K3LaU2S6 (C2/m); r2SCAN+rVV10; calculated energy gap: 0.1 eV
orthorhombic Y2NiRhGa4 (Amm2); r2SCAN; average volume per atom: 18 Å³/atom
monoclinic SrOBr (C2/m), using the CaOBr cell parameters; HSE06+D3; softest optical mode frequency at q = 0 (negative if unstable): 62.83 cm⁻¹
BeSiP2 (Pna21), interstitial H; the study of a defect (r2SCAN, against HSE06's band edges); energy of formation of the defect with the Fermi energy at the gap centre, in the growth limit that favours it: 2.01 eV
hexagonal YZnGe (P6_3/mmc); r2SCAN; magnetization M: 0.0 μ_B/atom
monoclinic Ca2Ir2Ge2C (C2/m); r2SCAN; stiffness coefficient c44: 65.7 GPa; stiffness coefficient c55: 39.3 GPa; stiffness coefficient c66: 40.3 GPa; stiffness coefficient c15: 3.7 GPa; stiffness coefficient c25: 10.5 GPa; stiffness coefficient c35: -18.0 GPa
monoclinic CdMnS2 (Cm), -0.5% (100) biaxial strain; LDA (remark: doubtful); direction-averaged hole mass mh (harmonic mean): 0.876 mₑ
tetragonal RbBaUSe4 (I4mm); r2SCAN+rVV10; calculated energy gap: 0.9 eV
trigonal LiCaRuF6 (P-31c); r2SCAN shifted to the HSE06 gap; direct optical absorption onset E_onset at 1 μm⁻¹: 4.80 eV; calculated blueshift of the absorption onset from the bandgap: 1.99 eV; direct optical absorption onset E_onset at 10 μm⁻¹: 7.03 eV; direct absorption coefficient at 589 nm: 0.00 per μm; photovoltaic efficiency limit of a 0.5 μm film from direct optical transitions: 0.8 %
tetragonal Cs2CuMnCl6 (P4/nmm); r2SCAN+U+rVV10; NV (300 K): 4.1e+19 per cm³; splitting between the top valence band and the next same-spin band: 0.42 eV; energy separation between the spin-up and spin-down valence-band maxima: 0.76 eV
Ti2RuMoN4 (P-6m2), on the lattice of Ti2NbMoN4; rev-vdW-DF2; mean density of states in a window of roughly ±0.2 eV centred on EF: 0.576 states/eV per atom
HfO2(010) (Pbca) with a TaB2(0001) overlayer; r2SCAN+rVV10 (remark: this method failed a lab check: work of separation); ideal work of separation: 2.80 J m-2
monoclinic Cd2P3Cl (C2/c); r2SCAN; distance to the convex hull: 2 meV per atom; cohesive energy per atom: 2.76 eV atom⁻¹; ρ: 4.32 g/cc
Cs6PdSb2 (R-3m), 121Sb Mössbauer spectrum; r2SCAN+rVV10; isomer shift (IS) at the Sb site relative to InSb: 1.00 mm/s; Sb Mössbauer quadrupole coupling constant e²qQ: -2.50 mm/s; antimony electric field gradient (Vzz): 5.71 ×10²¹ V/m²; EFG asymmetry parameter η at the Sb site: 0.00
monoclinic HfTa5C6 (C2/m); r2SCAN; average volume per atom: 11 Å³/atom
SrMgAg5 (I-4m2), +1.5% uniaxial strain along [001], other dimensions held; optB88-vdW; mean density of states in a window of roughly ±0.2 eV centred on EF: 0.382 states/eV per atom
InGa3Al4As8 (R3m), on the lattice of InGa3Al4P8; HSE06; calculated energy gap: 1.5 eV
Ca3Ga3Si2NbO14 (P321); HSE06+BSE; EB of the lowest-lying direct exciton: 1.304 eV; energy of the lowest optically active exciton: 4.104 eV; BSE refractive index at 589 nm: 1.932
triclinic C20H15ClN2O (P-1); r2SCAN+rVV10 shifted to the HSE06 gap; calculated blueshift of the absorption onset from the bandgap: 0.00 eV; direct absorption coefficient at 589 nm: 0.00 per μm; photovoltaic efficiency limit of a 0.5 μm film from direct optical transitions: 13.9 %
orthorhombic Hf3TiPt2N (Immm); r2SCAN; worst-axis resistivity scaling figure of merit ρ0 × λ: 76.1 ×10⁻¹⁶ Ω m²
cubic NaPrTe2 (Fd-3m), point defect V_Pr, growth conditions giving the lowest defect formation energy; r2SCAN+rVV10 with HSE06 band edges (remark: further charges may be stable); formation energy ΔEf with the Fermi level at the center of the bandgap: 2.24 eV
monoclinic K2Tl2CrCl6 (C2/m); r2SCAN+U+rVV10; site-projected magnetic moment of Cr: 3.48 Bohr magnetons
orthorhombic CoNb2S4 (Pnnm); r2SCAN; magnitude of the Nb quadrupole coupling constant: 26.0 MHz; frequency of the uppermost Nb NQR line: 4.33 MHz
orthorhombic tungsten aluminum boride (WAlB) (Cmcm); r2SCAN with spin–orbit coupling (remark: The undoped crystal's own electrons and holes change the coefficient by 10 μV/K or more up to 10²¹ per cm³ at 300 K, up to 10²¹ at 600 K and up to 10²¹ at 900 K, and the second set's often at heavier doping and lower temperature too. Those values, of which some even have their sign reversed, hang on the overlap, and on giving electrons and holes the same relaxation time. r2SCAN can close a real gap. HSE06 gives these bands no gap); intrinsic Seebeck coefficient along the a axis at 300 K: -10 uV/K; intrinsic Seebeck coefficient along the a axis at 600 K: -14 uV/K; intrinsic Seebeck coefficient along the a axis at 900 K: -9 uV/K; intrinsic Sbb(300 K): -37 uV/K; intrinsic Sbb(600 K): -59 uV/K; intrinsic Sbb(900 K): -70 uV/K